Computed values

monoclinic Rb<sub>3</sub>Sr<sub>2</sub>RuO<sub>6</sub> (space group C2/m); DFT (r2SCAN); hull distance 11 meV atom⁻¹; energy of cohesion 4.37 eV/atom; density ρ 5.09 g/cc
tetragonal MnNiSn<sub>4</sub> (space group I422); BEEF-vdW; net spin moment 0.4 Bohr magnetons per atom
monolayer Bi2Te3 on Ga(010); r2SCAN+rVV10; work of separation without relaxation 0.675 J/m2; interface distance d 2.495 Å; WF of the contact 4.848 eV
rock-salt ScN (space group Fm-3m); hybrid DFT (HSE06); lattice constant a 4.489 Å; density ρ 4.330 g/cc; mean NN distance 2.244 Å; shortest N–neighbor distance in the first coordination shell 2.244 Å; longest N bond length in the first coordination shell 2.244 Å [lab value: a = 4.502 Å (rocksalt), density 4.21 g/cm³ (cubic, theoretical (fully dense) density)]
cubic Sc<sub>2</sub>Ni<sub>6</sub>B (space group Fm-3m), uniaxial strain ∥ [110]: +2.4%; DFT (r2SCAN); atomic volume 12 A^3/atom
rhombohedral B<sub>3</sub>Al<sub>2</sub>P<sub>4</sub>As (space group R3m); r2SCAN+D4; atomic volume 15 A^3/atom
monoclinic HfZr<sub>5</sub>N<sub>6</sub> (space group C2/m); r2SCAN, for the best-conducting or the mean polarisation; lowest plasmon resonance energy (max-conductivity or avg. polarization) 3.30 eV
RbK2PuF6 (space group P21/c); DFT (r2SCAN); m(Pu) 4.36 μ_B
NaCl, p-type carriers; HSE06 with spin–orbit coupling; thermoelectric power at 300 K and a carrier density of 1e+18 cm⁻³ 687 μV K⁻¹; thermoelectric power at 300 K and a carrier density of 1e+19 cm⁻³ 489 μV K⁻¹; thermoelectric power at 300 K and a carrier density of 1e+20 cm⁻³ 295 μV K⁻¹; thermoelectric power at 300 K and a carrier density of 1e+21 cm⁻³ 135 μV K⁻¹
orthorhombic Ti<sub>2</sub>TaMoCo<sub>12</sub> (space group Fmm2); BEEF-vdW; density of states within about 0.4 eV of the Fermi energy 1.196 states/eV per atom; spin polarization around the Fermi energy -31.23 %; largest local spin magnetic moment μ<sub>spin</sub> 0.862 μ_B
tetragonal Ta<sub>4</sub>GaGe (space group P4/mcc); DFT (r2SCAN); CIELAB lightness L* 77; colour parameter a* 0.00; CIE 1976 b* coordinate 0.00; CIELAB chroma C* 0.00
Ca2BN2Cl (space group Pnma), at 300 K; DFT (r2SCAN); frequency ω at which the normalized cumulative κ<sub>L</sub> reaches 50% 78 cm^-1; frequency ω at which the normalized cumulative κ<sub>L</sub> reaches 90% 194 cm^-1
Cu8SnGe (space group P422), +1% uniaxial strain along [110], other dimensions held; DFT (PBEsol); density of states within about 0.2 eV of the Fermi energy 0.275 states/eV per atom; E<sub>strain</sub> 0.668 meV atom⁻¹; uniaxial tensile stress (negative in compression) 1.748 GPa
monoclinic Rb<sub>2</sub>TmYS<sub>4</sub> (space group P2/m); r2SCAN+rVV10 (remark: 4f levels left out); hull distance 1 meV atom⁻¹; density ρ 4.36 g/cc
tetragonal LaCuOSe (space group P4/nmm), missing O atom; r2SCAN with HSE06 band edges (remark: further charges may be stable); number of unpaired spins in charge state +2 0.00; number of unpaired spins in charge state +1 1; number of unpaired spins in charge state 0 0.00
orthorhombic Sc<sub>6</sub>SnSe<sub>4</sub> (space group Cmcm); DFT (r2SCAN); PDOS(E<sub>F</sub>) of scandium 3d orbitals per eV per atom of Sc 1.00; PDOS(E<sub>F</sub>) of tin 5s orbitals per eV per atom of Sn 0.011; PDOS(E<sub>F</sub>) of tin 5p orbitals per eV per atom of Sn 0.14; PDOS(E<sub>F</sub>) of selenium 4p orbitals per eV per atom of Se 0.059